First-principles data

NaLi2PdAg2 (P4/mmm) | DFT (PBEsol) | volume of the unit cell (Z = 1): 95.70 Å³